When thallium chloride in No. 141 is calculated with r²SCAN+rVV10, the net moment per formula unit is 0.00 μB.

When Ra<sub>4</sub>CaCu<sub>2</sub>O<sub>6</sub>(CO<sub>3</sub>) in No. 38 is calculated with r²SCAN+U, the net moment per formula unit is 0.00 μB.